Formula  Space group  Case  Method  Wire-grid polarizer extinction ratio at 365 nm [dB]  Optical transmission through the wire-grid polarizer (WGP) at 365 nm [%]
Cr₂VTe₄  C2/m, no. 12  -  Meep, on r2SCAN  24.8  66
Ho₂AlS  R3̄m, no. 166  -  Meep, on r2SCAN+rVV10  19.1  64
half-Heusler HfCoBi  F-43m  gap: own, wavelength: 365, period: 100, width: 30, height: 150  Meep, on r2SCAN+rVV10  45.9  61
ThCo₂Sn₂  P4/nmm, no. 129  -  Meep, on r2SCAN  28.7  65
Mg₂Pd₅Al  Pbam, no. 55  -  Meep, on r2SCAN  19.9  64